Calculations on cubic Al1 Ir7 [Fm-3m] with WC yield a mean density of states in a window of roughly ±0.2 eV centred on EF of 0.772 states/eV per atom.
Calculations on fluorite-type PtSn2 [Fm-3m] with HSE03 yield a mean density of states in a window of roughly ±0.2 eV centred on EF of 0.285 states/eV per atom and an average band velocity magnitude at EF of 10.29 10⁵ m/s.
With HSE06, we obtain for inverse Heusler Fe2CoSi (remark: doubtful: the run may have ended in a false, metastable or unconverged electronic or spin state) a mean density of states in a window of roughly ±0.2 eV centred on EF of 0.508 states/eV per atom, a spin polarization around the Fermi energy of -46.76 % and a maximum atom-resolved spin moment of 3.010 Bohr magnetons.
Calculations on hexagonal Hf1 Ni7 [P-6m2] (sheared by +1.2% between the [1-100] and [0001] axes) with vdW-DF2 yield a mean density of states in a window of roughly ±0.2 eV centred on EF of 1.671 states/eV per atom, a spin polarization around the Fermi energy of -23.31 % and a maximum atom-resolved spin moment of 0.144 Bohr magnetons.
With r2SCAN, we obtain for rhombohedral Pd1 Se2 Sn1(11-20) surface [R-3m] (film 5.9 angstroms in thickness) a mean density of states in a window of roughly ±0.2 eV centred on EF of 0.593 states/eV per atom.
Calculations on tetragonal Hf3 Nb1 Rh2 [P4/mmm] with PBEsol yield a mean density of states in a window of roughly ±0.2 eV centred on EF of 0.710 states/eV per atom, a Voigt–Reuss–Hill shear modulus of 47.87 GPa, a VRH-averaged elastic modulus E of 131.5 GPa, a C11 of 221.2 GPa, a C12 of 193.7 GPa and a C13 of 121.9 GPa.
Calculations on rhombohedral cobalt(IV) oxide (CoO2) [R-3m] with LDA yield a mean density of states in a window of roughly ±0.2 eV centred on EF of 0.873 states/eV per atom, an average band velocity magnitude at EF of 1.495 10⁵ m/s, a spin polarization around the Fermi energy of -46.92 % and a maximum atom-resolved spin moment of 0.580 Bohr magnetons.
Calculations on orthorhombic Mg1 Pt2 Ti2 [Immm] with HSE06 yield a mean density of states in a window of roughly ±0.2 eV centred on EF of 0.435 states/eV per atom, a spin polarization around the Fermi energy of -24.37 % and a maximum atom-resolved spin moment of 0.624 Bohr magnetons.
Calculations on rhombohedral Fe1 O6 Pb2 Zn1 [R3] (+3% [0001] uniaxial strain, lateral dimensions fixed) with vdW-DF-cx yield a mean density of states in a window of roughly ±0.2 eV centred on EF of 0.282 states/eV per atom, a spin polarization around the Fermi energy of -8.12 % and a maximum atom-resolved spin moment of 3.660 Bohr magnetons.
Calculations on tetragonal Ir1 Nb3 Ni2 [P4/mmm] (using the Nb3IrPt2 cell parameters) with PBEsol yield a mean density of states in a window of roughly ±0.2 eV centred on EF of 1.020 states/eV per atom.
Calculations on a (001)-oriented slab of Ca1 La1 Si2 (≈13-Å-thick layer with the outermost Si substituted by Ga, indices in the ordered crystal's lattice basis) with PBEsol yield a mean density of states in a window of roughly ±0.2 eV centred on EF of 0.654 states/eV per atom.
With optB88-vdW, we obtain for tetragonal Hf1 Hg1 Ti1 [P4/nmm] a mean density of states in a window of roughly ±0.2 eV centred on EF of 1.004 states/eV per atom.
With LDA, we obtain for rhombohedral Ir1 Mg1 O6 Zn2 [R3] (15 GPa) a mean density of states in a window of roughly ±0.2 eV centred on EF of 0.576 states/eV per atom.
Calculations on trigonal Al3 Fe2 [P-3m1] (using the Fe2Ga3 cell parameters) with optB88-vdW yield a mean density of states in a window of roughly ±0.2 eV centred on EF of 0.792 states/eV per atom, a spin polarization around the Fermi energy of -52.28 % and a maximum atom-resolved spin moment of 1.787 Bohr magnetons.
Calculations on monoclinic Hf1 Te6 Ti1 Zr1 [Cm] with LDA yield a mean density of states in a window of roughly ±0.2 eV centred on EF of 0.370 states/eV per atom.
With PBEsol, we obtain for trigonal Ge5 Sn1 [P3m1] (3 GPa) a mean density of states in a window of roughly ±0.2 eV centred on EF of 0.047 states/eV per atom.
With r2SCAN+rVV10, we obtain for rhombohedral Co3 Ga1 Sc2 [R-3m] (ε_[1-100] = +0.5%, uniaxial) a mean density of states in a window of roughly ±0.2 eV centred on EF of 1.120 states/eV per atom, an energy difference ΔE with respect to the unstrained lattice of 0.198 meV atom⁻¹ and an applied uniaxial stress (σ > 0 for tension) of 0.952 GPa.
With GFN1-xTB (tight binding), we obtain for monoclinic Nb2 Pt1 Se6 [C2/m] (3 GPa) a mean density of states in a window of roughly ±0.2 eV centred on EF of 0.429 states/eV per atom.
With r2SCAN, we obtain for monoclinic Ag1 Pd4 Sn1(100) surface [C2/m] (film 8.4 angstroms in thickness) a mean density of states in a window of roughly ±0.2 eV centred on EF of 0.413 states/eV per atom.
With LDA, we obtain for CuSn3 [Pm-3m] (on the lattice of CuIn3) (remark: doubtful) a mean density of states in a window of roughly ±0.2 eV centred on EF of 0.304 states/eV per atom and an average band velocity magnitude at EF of 10.35 10⁵ m/s.
With TM, we obtain for cubic hafnium monosilicide (HfSi) [Fm-3m] a mean density of states in a window of roughly ±0.2 eV centred on EF of 0.275 states/eV per atom and an average band velocity magnitude at EF of 4.441 10⁵ m/s.
Calculations on monoclinic Cu1 Mo1 [P21/m] (using the MoAg cell parameters) with HSE06 yield a mean density of states in a window of roughly ±0.2 eV centred on EF of 0.422 states/eV per atom.
Calculations on hexagonal titanium diboride(10-11) surface (film 10.1 angstroms in thickness) with r2SCAN yield a mean density of states in a window of roughly ±0.2 eV centred on EF of 0.290 states/eV per atom.
Calculations on Ga3BP3Sb [P3m1] with LDA yield a mean density of states in a window of roughly ±0.2 eV centred on EF of 0.146 states/eV per atom.
With SCAN, we obtain for hexagonal Ca1 Pd4 Y1 Zn2 [P-6m2] a mean density of states in a window of roughly ±0.2 eV centred on EF of 0.379 states/eV per atom.
Calculations on Ag3BiSe4 [I-42m] (+1.2% biaxial strain in the (001) plane) with PBEsol yield a mean density of states in a window of roughly ±0.2 eV centred on EF of 0.581 states/eV per atom, an energy difference ΔE with respect to the unstrained lattice of 0.637 meV atom⁻¹ and a ⟨σ∥⟩ (tension positive) of 0.322 GPa.
Calculations on the (101) surface of RuRh4Al5 [P4/mmm] (11.7 Å film) with PBEsol yield a mean density of states in a window of roughly ±0.2 eV centred on EF of 0.431 states/eV per atom.
Calculations on orthorhombic Al3 Ir5 [Cmmm] (using the Pt5Al3 cell parameters) with optB86b-vdW yield a mean density of states in a window of roughly ±0.2 eV centred on EF of 0.832 states/eV per atom.
With PBEsol, we obtain for tetragonal Pd1 Pt2 Rh1 [P4/mmm] a mean density of states in a window of roughly ±0.2 eV centred on EF of 1.946 states/eV per atom, an average band velocity magnitude at EF of 2.841 10⁵ m/s, a Voigt–Reuss–Hill shear modulus of 88.08 GPa, a VRH-averaged elastic modulus E of 238.0 GPa, a C11 of 389.3 GPa and a C12 of 191.2 GPa.
Calculations on orthorhombic Co2 V1 [Immm] with AM05 yield a mean density of states in a window of roughly ±0.2 eV centred on EF of 1.428 states/eV per atom, an average band velocity magnitude at EF of 2.392 10⁵ m/s, a spin polarization around the Fermi energy of -36.58 % and a maximum atom-resolved spin moment of 0.773 Bohr magnetons.
With r2SCAN+D3(BJ)+SOC, we obtain for SrAg [Pm-3m] a mean density of states in a window of roughly ±0.2 eV centred on EF of 0.749 states/eV per atom and an average band velocity magnitude at EF of 6.391 10⁵ m/s.
Calculations on rhombohedral Al2 C3 W5 [R-3m] (-3% (11-20) biaxial strain) with PBEsol yield a mean density of states in a window of roughly ±0.2 eV centred on EF of 0.602 states/eV per atom, an energy difference ΔE with respect to the unstrained lattice of 32.96 meV atom⁻¹ and a ⟨σ∥⟩ (tension positive) of -12.92 GPa.